First-principles data

| crystal | space group | case | functional | defect formation energy E_form of a closely spaced antisite pair [eV] |
|---|---|---|---|---|
| FeNb4S8 | P6_3/mmc | pair of Fe_Nb and Nb_Fe antisite defects, charge: 0 | r²SCAN | 1.65 |